Calculated properties

CsB2AsO6 [No. 33]; DFT (r2SCAN); computed band gap 5.3 eV